{"formula": "Li2Cd5", "sg": "No. 15", "xc": "r2SCAN", "smallest principal value of the phonon-limited resistivity tensor at 300 K [uOhm cm]": 9.95}